First-principles data

Q: What does r2SCAN+rVV10 give for Ba2Sb3As (space group Pm)?
A: The volume of the conventional unit cell is 202.6 Å³, the number of formula units Z is 1 and the volume per atom is 33.77 Å³.

Q: What does hybrid DFT (HSE06) give for TaTiN (space group P4/nmm)?
A: The volume of the conventional unit cell is 75.34 Å³ and the number of formula units Z is 2.

Q: What does DFT (r2SCAN) give for Zn2P2S6 (space group C2/m)?
A: The volume of the conventional unit cell is 415.6 Å³ and the number of formula units Z is 2.

Q: What does GAM give for Ba2GeBi2 (space group C2/m)?
A: The volume of the conventional unit cell (20 atoms) is 820.4 Å³ and the volume per atom is 41.02 Å³.

Q: What does r2SCAN+rVV10 give for As2SeS2 (space group P21/c)?
A: The volume of the conventional unit cell is 482.2 Å³ and the number of atoms in the cell is 20.

Q: What does DFT (r2SCAN) give for In4B4As3Bi5 (space group Pmm2) (remark: doubtful: it relaxed to a cell whose proportions differ from the given one's by over 8%)?
A: The volume of the conventional unit cell is 415.2 Å³, the number of formula units Z is 1 and the volume per atom is 25.95 Å³.

Task: estimate the DFT (PBE) result for Si7Ge (space group P-43m).
Answer: volume of the conventional unit cell (8 atoms) 167.1 Å³ and volume per atom 20.89 Å³

Q: What does PET-OMAD-S (machine-learned potential) give for Pb2Mg2Se3Te (space group Cm)?
A: The volume of the conventional unit cell is 410.1 Å³ and the number of formula units Z is 2.

Task: estimate the PET-OMat-S (machine-learned potential) result for InGaSb2 (space group P3m1).
Answer: volume of the conventional unit cell (4 atoms) 133.4 Å³ and volume per atom 33.36 Å³

Q: What does DFT (PBEsol) give for Pb2FeLiO6 (space group I4/m)?
A: The volume of the conventional unit cell is 216.7 Å³, the number of atoms in the cell is 20 and the volume per atom is 10.84 Å³.

Task: estimate the r2SCAN+rVV10 result for C18H10Cl2CuN4 (space group P-1).
Answer: volume of the conventional unit cell 756.7 Å³ and number of atoms in the cell 70

Q: What does SevenNet-0 (machine-learned potential) give for BiGaMg10 (space group C2)?
A: The volume of the conventional unit cell (24 atoms) is 551.8 Å³.

Task: estimate the GFN1-xTB (tight binding) result for ordered InAs0.8Sb0.2 (space group R3m).
Answer: volume of the conventional unit cell (hexagonal axes) 881.5 Å³ and number of atoms in the cell 30

Task: estimate the DFT (PBE) result for NbLaO4 (space group P-4m2).
Answer: volume of the conventional unit cell (Z = 1) 76.95 Å³ and volume per atom 12.83 Å³

Task: estimate the DFT (PBEsol) result for Li3NaH4 (space group Pm-3m).
Answer: volume of the conventional unit cell 76.89 Å³ and number of formula units Z 1

Q: What does hybrid DFT (HSE06) give for ordered MgS0.5Te0.5 (space group R3m)?
A: The volume of the conventional unit cell (hexagonal axes) is 668.2 Å³ and the number of atoms in the cell is 24.

Q: What does optB88-vdW give for chalcopyrite AlAgTe2?
A: The volume of the conventional unit cell is 508.7 Å³ and the number of atoms in the cell is 16.

Q: What does WC give for TiWN (space group P3m1)?
A: The volume of the conventional unit cell (Z = 1) is 36.11 Å³ and the volume per atom is 12.04 Å³.

Task: estimate the PET-OMAD-S (machine-learned potential) result for Ti4Al2CN (space group P-3m1).
Answer: volume of the conventional unit cell (8 atoms) 105.9 Å³

Q: What does DFT-LDA give for NiSc (space group Pm-3m)?
A: The volume of the conventional unit cell is 29.28 Å³ and the number of formula units Z is 1.

Q: What does r2SCAN+rVV10 give for Ga3CuAs2Te2 (space group P-4m2)?
A: The volume of the conventional unit cell (Z = 1) is 197.0 Å³.

Task: estimate the DFT-LDA result for Al4Ag3CuSc8 (space group Pm-3m).
Answer: volume of the conventional unit cell (Z = 1) 295.6 Å³

Q: What does DFT (PBEsol) give for Bi3In3Au (space group I4mm)?
A: The volume of the conventional unit cell (14 atoms) is 368.2 Å³.

Q: What does r2SCAN+rVV10 give for Nb4P3N (space group R3m)?
A: The volume of the conventional unit cell (hexagonal axes) is 349.0 Å³ and the number of atoms in the cell is 24.